DFT results

tetragonal ZrSiTe (space group P4/nmm, No. 129)
functional: PBEsol with the coupling to phonons
Sommerfeld coefficient γ: 0.71 mJ/(mol K²)

rhombohedral Na2CuAu3 (space group R-3m, No. 166)
functional: PBEsol with the coupling to phonons
Sommerfeld coefficient γ: 4.26 mJ/(mol K²)

tetragonal BaMgHg (space group P4/nmm, No. 129)
functional: PBEsol with the coupling to phonons
Sommerfeld coefficient γ: 7.27 mJ/(mol K²)

tetragonal Ta4SiP (space group P4/mcc, No. 124)
functional: PBEsol with the coupling to phonons
Sommerfeld coefficient γ: 16.62 mJ/(mol K²)

tetragonal Hf4PdAg (space group P4/mmm, No. 123)
functional: PBEsol with the coupling to phonons
Sommerfeld coefficient γ: 10.60 mJ/(mol K²)

rhombohedral CaZr3P4 (space group R-3m, No. 166)
functional: PBEsol with the coupling to phonons
Sommerfeld coefficient γ: 7.41 mJ/(mol K²)

YAgAl2 (space group R-3m)
functional: PBEsol with the coupling to phonons
Sommerfeld coefficient γ: 8.58 mJ/(mol K²)

tetragonal Ti3RhH4 (space group P4/mmm, No. 123)
functional: PBEsol with the coupling to phonons
Sommerfeld coefficient γ: 14.25 mJ/(mol K²)

orthorhombic La3Sb2Te (space group Immm, No. 71)
functional: PBEsol with the coupling to phonons
Sommerfeld coefficient γ: 6.09 mJ/(mol K²)

Ni2PtIn5 (space group R-3m)
functional: PBEsol with the coupling to phonons
Sommerfeld coefficient γ: 8.14 mJ/(mol K²)

TiP (space group P63/mmc)
functional: PBEsol with the coupling to phonons
Sommerfeld coefficient γ: 1.93 mJ/(mol K²)

B2 MgHg
functional: PBEsol with the coupling to phonons
Sommerfeld coefficient γ: 2.38 mJ/(mol K²)